Computed values

Within r2SCAN+rVV10, Nb3TeCl7 (P-3m1) is found to have an EFG V_zz (Nb) of -8.21 ×10²¹ V/m², a Nb-site field-gradient asymmetry parameter of 0.17, a Nb quadrupolar coupling magnitude of 63.5 MHz, a highest Nb NQR frequency of 10.6 MHz, an EFG V_zz (Te) of -0.70 ×10²¹ V/m² and a Te-site field-gradient asymmetry parameter of 0.00.